{"compound": "MoZnS4", "space_group": "#82", "method": "HSE", "calculated least direct gap [eV]": 1.51}
{"compound": "CuSnB2O6", "space_group": "#2", "method": "HSE", "calculated least direct gap [eV]": 4.01, "calculated band gap with spin-orbit coupling [eV]": 4.00}